{"compound": "trigonal BaAg2Te2 (barium silver telluride)", "space_group": "P-3m1", "method": "r2SCAN+rVV10", "unit cell volume (5 atoms) [Å³]": 153.8}
{"compound": "hexagonal Zr4PbC2Se", "space_group": "P-6m2", "method": "MACE-MPA-0 (machine-learned potential)", "conventional cell volume (8 atoms) [Å³]": 140.9}
{"compound": "CaAu3Ge", "space_group": "P4/nmm", "method": "r2SCAN+rVV10", "cell volume (Z = 2) [Å³]": 205.1}
{"compound": "trigonal W3VSe4Te4", "space_group": "P3m1", "method": "rev-vdW-DF2", "unit cell volume [Å³]": 274.3, "number of atoms in the cell": 12}
{"compound": "tetragonal Pb2BiVO6 (lead bismuth vanadium oxide)", "space_group": "P4/mmm", "method": "PET-OMat-S (machine-learned potential)", "remark": "not the ground state", "volume of the unit cell (10 atoms) [Å³]": 147.5}
{"compound": "cubic AuSnSb (gold tin antimonide)", "space_group": "F-43m", "method": "optB88-vdW", "cell volume [Å³]": 330.1, "number of formula units Z": 4}
{"compound": "cubic La3Mg intermetallic", "space_group": "Pm-3m", "method": "r2SCAN+rVV10", "unit cell volume (4 atoms) [Å³]": 132.6, "volume per atom [Å³]": 33.14}
{"compound": "cubic Fr2TlInI6 (francium thallium indium iodide)", "space_group": "Fm-3m", "method": "r2SCAN meta-GGA", "unit-cell volume [Å³]": 1944, "number of atoms in the cell": 40}
{"compound": "cubic Fe7Cu intermetallic", "space_group": "Fm-3m", "method": "DFT (PBEsol)", "remark": "doubtful", "unit cell volume [Å³]": 336.4, "number of formula units Z": 4}
{"compound": "hexagonal Mg3Pt2PdGa3 intermetallic", "space_group": "P-62m", "method": "SevenNet-0 (machine-learned potential)", "remark": "doubtful: it relaxed to a cell whose proportions differ from the given one's by over 8%", "unit cell volume (Z = 1) [Å³]": 153.4, "volume per atom [Å³]": 17.05}
{"compound": "KGaPH", "space_group": "P3m1", "method": "r2SCAN meta-GGA", "conventional cell volume [Å³]": 79.55, "number of atoms in the cell": 4}
{"compound": "B20 CoSi", "method": "DFT (PBEsol)", "unit-cell volume (Z = 4) [Å³]": 84.35, "volume per atom [Å³]": 10.54}
{"compound": "tetragonal CaPdNiP2 (calcium palladium nickel phosphide)", "space_group": "I-4m2", "method": "r2SCAN meta-GGA", "unit cell volume [Å³]": 154.3, "number of formula units Z": 2, "volume per atom [Å³]": 15.43}
{"compound": "orthorhombic MgCd2In2As2Se2S", "space_group": "Imm2", "method": "r2SCAN meta-GGA", "unit cell volume [Å³]": 548.8, "number of formula units Z": 2}
{"compound": "Co5Cu3", "space_group": "Pmm2", "method": "DFT (PBEsol)", "volume of the conventional unit cell (8 atoms) [Å³]": 86.02, "volume per atom [Å³]": 10.75}
{"compound": "monoclinic ordered NiSi0.25Ge0.75", "space_group": "Pm", "method": "DFT (PBEsol)", "unit cell volume (8 atoms) [Å³]": 102.5}